First-principles data

Crystal	Symmetry	Functional	Remark	Result
Pd4Hf3As4	Pm, monoclinic	r²SCAN + SOC	The undoped crystal's own electrons and holes change the coefficient by 10 μV/K or more up to 10²⁰ per cm³ at 300 K, up to 10²⁰ at 600 K and up to 10²¹ at 900 K, and the second set's often at heavier doping and lower temperature too. Those values, of which some even have their sign reversed, hang on the overlap, and on giving electrons and holes the same relaxation time. r2SCAN can close a real gap. HSE06 gives these bands no gap	undoped Seebeck coefficient (300 K) -15 μV/K; undoped Seebeck coefficient (600 K) 0 μV/K; undoped Seebeck coefficient (900 K) 8 μV/K
GaAgGeSe4	I-4, tetragonal	r²SCAN + SOC	-	undoped Seebeck coefficient (900 K) -545 μV/K
In5As3Se3	Pmm2, orthorhombic	r²SCAN + SOC	The undoped crystal's own electrons and holes change the coefficient by 10 μV/K or more up to 10¹⁹ per cm³ at 600 K and up to 10¹⁹ at 900 K, and the second set's often at heavier doping and lower temperature too. Those values, of which some even have their sign reversed, hang on the gap, and on giving electrons and holes the same relaxation time. r2SCAN usually makes a gap too narrow. HSE06 gives these bands a gap of 0.85 eV	undoped Seebeck coefficient (a, 300 K) -426 μV/K; undoped Seebeck coefficient (a, 600 K) -200 μV/K; undoped Seebeck coefficient (a, 900 K) -132 μV/K; undoped Seebeck coefficient (b, 300 K) -711 μV/K; undoped Seebeck coefficient (b, 600 K) -374 μV/K; undoped Seebeck coefficient (b, 900 K) -273 μV/K
GaInZnTe2Se2	C2, monoclinic	r²SCAN + SOC	-	undoped Seebeck coefficient (600 K) -396 μV/K; undoped Seebeck coefficient (900 K) -329 μV/K